First-principles data

Calculations on a (110)-oriented B3 lithium chloride surface (d_slab = 3.8 Å) with LDA yield a surface ionization potential of 7.89 eV.

Calculations on the (11-23) surface of HoAl3(BO3)4 in R32 (ending in 3 O over B, from the bulk band edges) with HSE06 (remark: 4f levels left out) yield a surface ionization potential of 8.50 eV.

With r2SCAN+rVV10, we obtain for the (001) surface of SnS2O6F2 in P21/c (ending in O over O, S, F, O, F and Sn, from the bulk band edges) a surface ionization potential of 8.96 eV.

Calculations on a (102̄)-oriented monoclinic CuTi₂O₂(PO₄)₂ surface in P2₁/c, #14 (O-terminated, with Ti beneath, from the bulk band edges) with r2SCAN yield a surface ionization potential of 7.20 eV.

With PBEsol, we obtain for a 2D sheet of GeSbGaTe₄ (remark: doubtful) an ionization potential of 4.70 eV.

With HSE06, we obtain for a (111)-oriented orthorhombic MgB₂C₂ surface in Cmce, #64 (B-terminated, with C, B, C and BC beneath, from the bulk band edges) a surface ionization potential of 5.08 eV.

With r2SCAN+rVV10, we obtain for a (100)-oriented triclinic Cs(C₂HO₄)(C₂H₂O₄)·2H₂O surface in P1̄, #2 (terminated by H (out of CsH₂), with HO beneath, from the bulk band edges) a surface ionization potential of 6.32 eV.

Calculations on the (111) surface of Hf3GeO8 in P-43m (ending in 3 O over O, from the bulk band edges) with HSE06 yield a surface ionization potential of 8.93 eV.

Calculations on a (101̄4)-oriented rhombohedral strontium magnesium molybdenum oxide SrMg₂Mo₃O₁₂ surface in R3̄c, #167 with r2SCAN yield a surface ionization potential of 7.43 eV.

With sX-LDA, we obtain for a (100)-oriented tetragonal strontium calcium telluride SrCaTe₄ surface in P4/nbm, #125 (d_slab = 10.3 Å) a surface ionization potential of 5.30 eV.

With r2SCAN, we obtain for a (101̄)-oriented monoclinic yttrium scandium chromium sulfide Y₂ScCrS₆ surface in P2₁/c, #14 (S-terminated, with S and S beneath, from the bulk band edges) a surface ionization potential of 5.92 eV.

With r2SCAN, we obtain for a (100)-oriented fluoro-tremolite Ca₂Mg₅Si₈O₂₂F₂ surface (terminated by 2 O, with 5 O, 4 Si and 4 O beneath, from the bulk band edges) a surface ionization potential of 9.47 eV.